Computed values

Task: estimate the r2SCAN result for Li2PtGa (space group F-43m).
Answer: ħω_p 7.58 eV, rms band velocity at the Fermi level 9.56 ×10⁵ m/s and product of resistivity and mean free path 8.59 ×10⁻¹⁶ Ω m²

Q: What does r2SCAN give for Hf2Sn (space group Cmmm)?
A: The electronic density of states at the Fermi level N(E_F) is 0.55 per eV per atom.